Computed values

Calculations on LuNi4Ga in F-43m with hybrid DFT (HSE06) yield a volume of the conventional unit cell (24 atoms) of 316.6 Å³.
Calculations on CsAlTa4Te4 in Immm with r²SCAN+rVV10 yield a volume of the conventional unit cell (Z = 4) of 1160 Å³ and a volume per atom of 29.00 Å³.
With DFT (r2SCAN), we obtain for ScMn2 in Cmcm a unit cell volume of 401.5 Å³ and a number of formula units Z of 8.
Calculations on Sr2MnOsO6 in P4/m with DFT (r2SCAN) yield a volume of the unit cell of 477.6 Å³, a number of atoms in the cell of 40 and a volume per atom of 11.94 Å³.
Calculations on Sc2HfSe5 in C2/m with r²SCAN+rVV10 yield a unit-cell volume of 397.1 Å³ and a number of atoms in the cell of 16.
Calculations on TiNi2 in Cmcm with r²SCAN+rVV10 yield a unit cell volume (12 atoms) of 143.9 Å³ and a volume per atom of 11.99 Å³.
Calculations on Mo3MnSn2C2 in P3m1 with DFT (r2SCAN) yield a cell volume of 117.4 Å³ and a number of atoms in the cell of 8.
Calculations on MnInCrO4 in Imma with r²SCAN+U yield a conventional cell volume of 335.4 Å³ and a number of atoms in the cell of 28.
Calculations on NbSiSb in P4/nmm with DFT (r2SCAN) yield a unit cell volume (Z = 2) of 109.7 Å³ and a volume per atom of 18.29 Å³.
Calculations on LiHg2AlSe4 in I-4 with SevenNet-l3i5 (machine-learned potential) yield a unit cell volume of 432.4 Å³ and a number of atoms in the cell of 16.
Calculations on tetragonal perovskite SrTcO3 with DFT (r2SCAN) yield a unit cell volume of 247.4 Å³ and a number of formula units Z of 4.
With AM05, we obtain for CaLa2AuAl3Ge2 in Amm2 a unit cell volume (Z = 2) of 392.3 Å³.
Calculations on AgAu2Te4 in I41/a with r²SCAN+rVV10 yield a unit cell volume of 752.1 Å³, a number of formula units Z of 4 and a volume per atom of 26.86 Å³.
Calculations on Al4AsSb3 in Pmm2 with PET-OMat-S (machine-learned potential) yield a unit cell volume of 227.4 Å³ and a number of formula units Z of 1.
Calculations on Lu3Hf4Nb3O20 in P-1 with r²SCANh yield a cell volume of 690.0 Å³, a number of atoms in the cell of 60 and a volume per atom of 11.50 Å³.
With hybrid DFT (HSE06), we obtain for Pb3SSe2 in C2/m a unit cell volume (12 atoms) of 341.0 Å³ and a volume per atom of 28.41 Å³.
With PET-OMAD-S (machine-learned potential), we obtain for Cd3SSe2 in Immm a conventional cell volume (12 atoms) of 257.7 Å³ and a volume per atom of 21.47 Å³.
Calculations on LaRhGa3 in I4mm with DFT-PBEsol yield a volume of the conventional unit cell of 194.5 Å³ and a number of formula units Z of 2.
With DFT-PBEsol, we obtain for Pd2Zn3 in R-3m a cell volume (hexagonal axes) of 207.3 Å³ and a number of formula units Z of 3.
Calculations on Ruddlesden-Popper K3Zn2F7 with DFT (r2SCAN) yield a cell volume V (24 atoms) of 345.8 Å³ and a volume per atom of 14.41 Å³.
With DFT (r2SCAN), we obtain for Cu3Co2PtNi2 in Fmmm a volume of the conventional unit cell of 378.8 Å³ and a number of atoms in the cell of 32.
Calculations on La5Sn3N in P63/mcm with DFT (r2SCAN) yield a unit-cell volume (18 atoms) of 534.8 Å³.
With DFT (r2SCAN), we obtain for Ir4BiSb3P4 in P1 a volume of the unit cell of 227.5 Å³ and a number of formula units Z of 1.
With MACE-MPA-0 (machine-learned potential), we obtain for Mn2Co21B6 in Fm-3m a cell volume V of 1140 Å³ and a number of atoms in the cell of 116.
Calculations on BaSr2ZnSi2O8 in P-3m1 with hybrid DFT (HSE06) yield a conventional cell volume (14 atoms) of 185.2 Å³ and a volume per atom of 13.23 Å³.
With hybrid DFT (HSE06), we obtain for TiPt5 in Cmmm a unit cell volume (12 atoms) of 180.0 Å³ and a volume per atom of 15.00 Å³.
Calculations on GeSi3 in Cc with GFN1-xTB (tight binding) yield a cell volume V of 332.1 Å³, a number of formula units Z of 4 and a volume per atom of 20.76 Å³.
Calculations on Sr2YBiSe5 in Cmc21 with DFT (r2SCAN) yield a volume of the unit cell (Z = 4) of 1067 Å³.
Calculations on Al3P2As in I-4m2 with PBE+D3(BJ) yield a conventional cell volume of 253.3 Å³ and a number of formula units Z of 2.
Calculations on BeGaB in F-43m with hybrid DFT (HSE06) yield a unit cell volume of 123.3 Å³, a number of atoms in the cell of 12 and a volume per atom of 10.27 Å³.
With BLYP, we obtain for In3AlN4 in P3m1 a unit cell volume of 121.7 Å³, a number of formula units Z of 1 and a volume per atom of 15.21 Å³.
With DFT (r2SCAN), we obtain for WInO4 in P21/c a unit cell volume (12 atoms) of 144.8 Å³.